Calculated properties

formula; functional; max. atomic-sphere spin moment m_s [μ_B]; total energy of the lowest non-AM ordering minus that of the lowest AM ordering [meV per magnetic atom]
olivine-type lithium manganese arsenate; r2SCAN+U; 4.24; -2.6